First-principles data

Na₁₀LiCuAs₄ (P2/m, #10)
functional: LDA
remark: doubtful: it includes the strain energy of another functional's geometry
energy of mixing from Na5CuAs2 and Na5LiAs2 in the R-3m structure: 2.630 meV/atom